Simulation summary

Ag$_2$OF$_2$ (C2/m) | r2SCAN | effective mass of holes in the c direction 0.96 mₑ | hole effective mass along [010] 0.97 mₑ
C$_{12}$H$_8$N$_2$O$_4$S$_3$ (P2$_1$2$_1$2) | r2SCAN+rVV10 | effective mass of holes in the c direction 5.4 mₑ | m$_h$* (∥ a) 14 mₑ | hole effective mass along [010] 15 mₑ
C8H24Br2N4 (P21/c) | r2SCAN+rVV10 | m*$_h$ (2° off [101]) 3.0 mₑ | hole effective mass along [010] 6.4 mₑ | m*$_h$ (25° off [10−1]) 14 mₑ
BiMg$_2$CrO$_6$ (Cmcm) | r2SCAN+U | effective mass of holes in the c direction 2.0 mₑ | m$_h$* (∥ a) 2.1 mₑ | hole effective mass along [010] 28 mₑ